| formula | symmetry | theory | volume of the conventional unit cell (hexagonal axes) [Å³] | number of atoms in the cell |
|---|---|---|---|---|
| CoNiSi4 | R-3m, No. 166 | DFT (r2SCAN) | 455.3 | 36 |